First-principles data

Sc4C3(1 0 0) surface in I-43d, No. 220, atoms: as cut / r²SCAN+rVV10 / surface semilocal ionisation energy 3.86 eV / surface semilocal electron affinity 3.32 eV